Computed values

| formula | space group | functional | remark | bulk modulus K [GPa] |
|---|---|---|---|---|
| LaAgZnAs2 | No. 156 | r2SCAN | - | 74 |
| ScAl4N5 | No. 160 | r2SCAN | - | 195 |
| YZn2Ga2 | No. 129 | SevenNet-0 (machine-learned potential) | - | 74 |
| 1T-titanium diselenide | - | r2SCAN+D4 | - | 33 |
| cobalt metaphosphate | No. 162 | SevenNet-l3i5 (machine-learned potential) | not the ground state | 161 |
| Hf4Ni3Rh | Pmm2 | r2SCAN | - | 165 |
| Sr2MnN3 | No. 64 | r2SCAN | - | 97 |
| Os4Al7Ge | P4mm | r2SCAN | - | 204 |
| YTiGe3 | No. 194 | r2SCAN | - | 101 |
| NbRh3 | No. 221 | HSE06 | - | 288 |
| Ag2NiSi | P63/mmc | MACE-MPA-0 (machine-learned potential) | - | 100 |
| Ti2PdPt | No. 65 | r2SCAN | - | 188 |
| MoPt7 | No. 187 | r2SCAN | - | 277 |
| MnC10O2N8H8 | No. 2 | r2SCAN+rVV10 | - | 19 |
| La2B3Br | No. 187 | r2SCAN | - | 74 |
| tetragonal lanthanum oxychloride | No. 129 | r2SCAN | - | 76 |